DFT results

Within r²SCAN, RbFeU2S4 in No. 63 is found to have an abs(m_spin) on Fe (SOC) of 2.74 μ_B, an abs(m_spin) on U (SOC) of 2.30 μ_B and a net spin moment with SOC of 2.68 μB per formula unit.